Computed values

At the WC level, Sc6Mn3AlGa2C3 [C2/m] (remark: doubtful: it includes the strain energy of another functional's geometry) shows an energy of mixing from Sc2MnGaC and Sc2MnAlC in the P4/mmm structure of -0.946 meV/atom.